Computed values

HgCd4Se2Te3 [R3m, No. 160] | PBEsol | volume of the unit cell (hexagonal axes) 953.1 Å³ | number of formula units Z 3
In2AgZn [Pm, No. 6] | PET-OMAD-S (machine-learned potential) | unit cell volume 80.95 Å³ | number of formula units Z 1
CrV2Te6 [C2/m, No. 12] | r2SCAN+rVV10 | cell volume V 476.3 Å³ | number of formula units Z 2 | volume per atom 26.46 Å³
Tl3AsSe3 [R3m, No. 160] | r2SCAN | volume of the unit cell (hexagonal axes, 21 atoms) 631.4 Å³
SnO2 [P3221] | r2SCAN | conventional cell volume (9 atoms) 150.6 Å³
ZrWN2 [P-6m2] | WC | volume of the unit cell 50.74 Å³ | number of formula units Z 1
Pt7Sn [Fm-3m, No. 225] | r2SCAN | unit cell volume (32 atoms) 505.6 Å³ | volume per atom 15.80 Å³
CsTlF4 [Amm2, No. 38] | r2SCAN | unit cell volume 265.7 Å³ | number of atoms in the cell 12
KNO2 [Imm2, No. 44] | PBEsol+D3 | cell volume V 143.0 Å³ | number of atoms in the cell 8
CuAl3 [Pm-3m, No. 221] | PET-OMAD-S (machine-learned potential) | unit cell volume 58.84 Å³ | number of formula units Z 1 | volume per atom 14.71 Å³
BaAuSb [P-6m2, No. 187] | r2SCAN+rVV10 | volume of the unit cell (Z = 1) 92.34 Å³
Cu2ZnSiSeSTe2 [Cm, No. 8] | PBEsol | cell volume V (Z = 2) 358.0 Å³
Bi2GaAsTe6 [R3, No. 146] | r2SCAN+rVV10 | cell volume V (hexagonal axes) 1015 Å³ | number of formula units Z 3
CdNiTeO6 [R3] | r2SCAN+U | conventional cell volume (hexagonal axes, 27 atoms) 335.3 Å³
Hf4Pd7Zn4 [P-43m, No. 215] | r2SCAN | unit cell volume (Z = 1) 249.9 Å³
AgAsSe2 [R-3m] | PBEsol+D3(BJ) | volume of the conventional unit cell (hexagonal axes) 237.2 Å³ | number of formula units Z 3
K3RbSr4Bi4 [I4mm, No. 107] | PBEsol | cell volume V 1081 Å³ | number of formula units Z 2 | volume per atom 45.05 Å³
PbSiO3 [Pm-3m, No. 221] | WC | unit cell volume 51.12 Å³ | number of formula units Z 1 | volume per atom 10.22 Å³
SrSiTeO6 [P6322, No. 182] | r2SCAN | volume of the unit cell (18 atoms) 230.9 Å³
BaMgPF [P4/nmm, No. 129] | PBEsol | cell volume V (Z = 2) 172.3 Å³
Fe5CoGe6 [P2/m, No. 10] | r2SCAN | cell volume V (Z = 1) 173.5 Å³
Ti5Pt4Al [P4/mmm, No. 123] | r2SCAN+rVV10 | cell volume V (Z = 1) 156.0 Å³ | volume per atom 15.60 Å³
ordered Ba0.5Sr0.5TiO3 [Amm2, No. 38] | PBE | unit cell volume (20 atoms) 256.5 Å³
NaAgZrS3 [P21/m] | r2SCAN | unit cell volume (Z = 2) 263.6 Å³
YPt2Sn [Fm-3m, No. 225] | AM05 | unit cell volume 302.9 Å³ | number of atoms in the cell 16
YCu2ScTe4 [I-4, No. 82] | r2SCAN+rVV10 | unit-cell volume (Z = 2) 501.1 Å³
SrThB4C2 [R-3m, No. 166] | r2SCAN | unit-cell volume (hexagonal axes, Z = 9) 925.9 Å³
ScCu2InO4 [C2/m, No. 12] | PBE+U | cell volume V (Z = 2) 219.9 Å³ | volume per atom 13.74 Å³
Zr8CuRuRh2 [I4/mmm, No. 139] | vdW-DF3-opt2 | conventional cell volume (24 atoms) 453.9 Å³
In3Al2GaSb6 [P31m, No. 157] | r2SCAN | volume of the unit cell (12 atoms) 386.1 Å³
Eu2Pd3Si [R-3m, No. 166] | r2SCAN | cell volume (hexagonal axes, Z = 3) 341.8 Å³ | volume per atom 18.99 Å³
CdGeAs2 [Cm, No. 8] | PET-OMAD-S (machine-learned potential) | volume of the conventional unit cell 205.9 Å³ | number of formula units Z 2 | volume per atom 25.74 Å³